Calculated properties

Compound	Symmetry	Functional	Result
zinc-blende ZnS	-	r²SCANh	conventional cell volume (Z = 4) 156.6 Å³
NaIrS2	P-3m1	HSE06 hybrid DFT	unit-cell volume 71.79 Å³; number of formula units Z 1; volume per atom 17.95 Å³
anti-rutile dititanium nitride	-	DFT (PBEsol)	unit cell volume (Z = 2) 72.18 Å³; volume per atom 12.03 Å³
BaCaTi2O6	I4mm	r2SCAN meta-GGA	cell volume (20 atoms) 249.4 Å³
Sc₆P₂As₃Sb	C2/m, no. 12	HSE06 hybrid DFT	volume of the unit cell 495.0 Å³; number of atoms in the cell 24; volume per atom 20.62 Å³
Cd₂BaP₂	I4/mmm, no. 139	r2SCAN meta-GGA	conventional cell volume 249.9 Å³; number of atoms in the cell 10
hcp palladium	-	DFT (PBE)	volume of the unit cell (2 atoms) 30.74 Å³
ferroelectric lithium tantalate	-	MACE-MPA-0 (machine-learned potential)	unit-cell volume (hexagonal axes) 326.0 Å³; number of atoms in the cell 30
PbMg7Zn56O64	Cm	r2SCAN meta-GGA	cell volume V (Z = 2) 3052 Å³
GeSi₅N₈	Pm, no. 6	DFT (PBEsol)	cell volume 150.8 Å³; number of formula units Z 1
Ga2AlSb3	P3m1	r2SCAN meta-GGA	cell volume (12 atoms) 348.5 Å³; volume per atom 29.04 Å³
K₂MgGeS₄	I4̄2m, no. 121	MACE-MPA-0 (machine-learned potential)	unit cell volume (Z = 2) 398.7 Å³
MgTiOs₂C₄	P4mm, no. 99	PET-OMat-S (machine-learned potential)	unit cell volume (Z = 1) 95.70 Å³
SrAu₂ZnGa	I4̄m2, no. 119	vdW-DF-cx	conventional cell volume (Z = 2) 211.2 Å³
LaPtSn	P63/mmc	DFT (PBE)	unit cell volume 149.8 Å³; number of formula units Z 2
M'-YTaO4	P2/c	r2SCAN meta-GGA	cell volume V 147.7 Å³; number of atoms in the cell 12; volume per atom 12.31 Å³
PtGe	P213	PET-OMat-S (machine-learned potential)	volume of the conventional unit cell (Z = 4) 134.9 Å³
CoMn	P6̄m2, no. 187	DFT (PBEsol)	cell volume V 20.05 Å³; number of atoms in the cell 2
barium calcium tungstate	I4/m, no. 87	PET-MAD-S 1.6 (machine-learned potential)	volume of the conventional unit cell (Z = 2) 296.4 Å³
SrBeS₂	I4̄2d, no. 122	r2SCAN meta-GGA	unit cell volume (Z = 4) 323.8 Å³
Sr₃Nb₂SnO₉	P3̄m1, no. 164	DFT (PBEsol)	unit cell volume (15 atoms) 197.7 Å³
ordered GeZr₀.₅Ti₀.₅O₃	I4mm, no. 107	MACE-MPA-0 (machine-learned potential)	unit-cell volume 283.4 Å³; number of atoms in the cell 20
Li₃SeH	Pm3̄m, no. 221	HSE06 hybrid DFT	cell volume V 60.14 Å³; number of atoms in the cell 5
copper(II) chloride	P4/mmm, no. 123	DFT-LDA	conventional cell volume 68.93 Å³; number of formula units Z 1